Computed values

At the r2SCAN with HSE06 band edges level, antimony on the tantalum site in B-Ta2O5 shows an emission width at 300 K (hole capture at charge -2) of 0.67 eV.
According to r2SCAN+rVV10, SrAgSnTe3 [P21/m] has a plasma frequency of 1.64 eV, a rms Fermi velocity of 2.54 ×10⁵ m/s, a resistivity times mean free path of 51.8 ×10⁻¹⁶ Ω m², a lowest plasma frequency of 1.10 eV, a highest plasma frequency of 2.21 eV and a resistivity times mean free path along best axis of 29.3 ×10⁻¹⁶ Ω m².
At the r2SCAN+rVV10 level, a neutral O vacancy in C14H28Co3N6O20P4 [P-1] (site 2i at 0.09 0.19 0.85, O-rich) shows a unrelaxed formation energy of 5.26 eV and a change of net moment of 0.0 μB.
At the r2SCAN+rVV10 level, Rb2Au2UTe4 [C2/m] shows an electrons per atom (filled shells, Rb 4p) of 6.0, a band centre from the Fermi level (filled shells, Rb 4p) of -11.63 eV, an electrons per atom (filled shells, Au 5d) of 9.7, a band centre from the Fermi level (filled shells, Au 5d) of -4.35 eV, an electrons per atom (filled shells, U 6d) of 2.6 and an electrons per atom (filled shells, U 5f) of 3.0.